First-principles data

[HISS] monoclinic Sc4TiVNi6 (space group No. 12), pressure: 5 GPa: DOS within ~0.4 eV of EF = 0.392 states/eV per atom
[r²SCAN] Mo5Cr (space group Cmmm): EFG Vzz (Cr) = 1.29 ×10²¹ V/m², EFG asymmetry parameter η at the Cr site = 0.14, absolute value of eQV_zz/h at the chromium nucleus = 4.66 MHz, highest nuclear quadrupole resonance frequency of chromium = 2.34 MHz
[HSE06] tetragonal TiNb4Ge3 (space group No. 140): DOS within ~0.4 eV of EF = 0.482 states/eV per atom
[r²SCAN] monoclinic V2O3(SeO4)2 (space group No. 15): EFG Vzz (V) = 5.29 ×10²¹ V/m², EFG asymmetry parameter η at the V site = 0.89, absolute value of eQV_zz/h at the vanadium nucleus = 6.65 MHz, highest nuclear quadrupole resonance frequency of vanadium = 1.30 MHz, EFG Vzz (Se) = -6.93 ×10²¹ V/m², EFG asymmetry parameter η at the Se site = 0.13